First-principles data

Task: estimate the r²SCAN result for CsAu$_4$ (space group P$\bar{6}$m2).
Answer: formation energy from the elements -0.11 eV/atom

Q: What does r²SCAN give for KScO$_2$ (space group Pna2$_1$)?
A: The formation energy from the elements is -2.93 eV/atom.

Q: What does r2SCAN+U give for NiBaO₂ (space group Cmcm)?
A: The formation energy from the elements is -2.01 eV/atom.

Task: estimate the GGA-PBE result for beta-cristobalite-type GeO$_2$ (space group I$\bar{4}$2d).
Answer: formation energy from the elements -1.59 eV/atom
As measured, GeO2 (quartz type, P3121) has a formation enthalpy of -131.7 kcal/mol.

Task: estimate the r²SCAN result for Ta$_5$Ni$_2$Ge$_3$ (space group P2$_1$/m).
Answer: formation energy from the elements -0.34 eV/atom

Task: estimate the r²SCAN result for TaVMoC$_2$ (space group R3m).
Answer: formation energy from the elements -0.47 eV/atom

Task: estimate the r2SCAN+rVV10 result for body-centered cubic K.
Answer: formation energy from the elements 0.00 eV/atom

Q: What does r²SCAN give for Cu$_2$Cl$_3$ (space group Imm2)?
A: The formation energy from the elements is -0.69 eV/atom.

Task: estimate the r²SCAN result for Th2N2I (space group I4/mmm).
Answer: formation energy from the elements -1.83 eV/atom

Task: estimate the r²SCAN result for AcHO (space group Pnma).
Answer: formation energy from the elements -2.36 eV/atom

Task: estimate the r2SCAN+rVV10 result for Tl$_2$Hg$_2$CdTe$_4$ (space group C2/c).
Answer: formation energy from the elements -0.31 eV/atom

Task: estimate the r2SCAN+rVV10 result for RbTl$_2$VO$_4$ (space group Imm2).
Answer: formation energy from the elements -1.90 eV/atom